Computed values

Pb<sub>3</sub>Bi(PO<sub>4</sub>)<sub>3</sub> (No. 9) by HSE06+D3 → unit cell volume (Z = 4) 1104 Å³
intermetallic TaNb<sub>2</sub>Al<sub>9</sub> (No. 69) by DFT (PBEsol) → unit cell volume 750.2 Å³, number of atoms in the cell 48
La<sub>2</sub>O<sub>2</sub>Se (lanthanum oxyselenide) (No. 164) by SevenNet-l3i5 (machine-learned potential) → unit cell volume 104.5 Å³, number of formula units Z 1
SrSnP (P4/nmm) by r2SCAN+rVV10 → unit cell volume 170.1 Å³, number of formula units Z 2, volume per atom 28.34 Å³
ScHf<sub>4</sub>C<sub>3</sub>N<sub>2</sub> (No. 166) by DFT (r2SCAN) → unit cell volume (hexagonal axes) 363.3 Å³, number of formula units Z 3
RbCaVI<sub>6</sub> (rubidium calcium vanadium iodide) (No. 149) by PET-OMat-S (machine-learned potential) → unit cell volume 422.8 Å³, number of formula units Z 1, volume per atom 46.97 Å³
intermetallic HfPd<sub>4</sub>Au<sub>4</sub> (No. 139) by DFT (PBEsol) → unit cell volume (Z = 2) 291.5 Å³, volume per atom 16.19 Å³
AuB (gold boride) (No. 129) by DFT (r2SCAN) → unit cell volume (4 atoms) 49.63 Å³, volume per atom 12.41 Å³